* Hf$_3$Fe$_4$Al in R$\bar{3}$m, rhombohedral: HSE06 cell volume (hexagonal axes) 342.9 Å³, number of atoms in the cell 24